Compound  Symmetry  measured  Theory  High-frequency dielectric constant  Refraction index  n_max − n_min  sub-gap reflectivity R  αel [Å³ per formula unit]
Ba6Zn7F26  C2/m  -  HSE06  2.37  1.54  0.010  0.045  41.1
KHg2(SO3)Cl3  Cmc21  -  HSE06  3.16  1.78  0.101  0.078  21.1
Na2HPO3·5H2O  Pmn21  refractive index 1.443 (at 589 nm, 298 K)  HSE06  2.09  1.45  0.018  0.033  12.9
MnAl2TiO6  R3  -  HSE06  4.20  2.05  0.055  0.118  11.8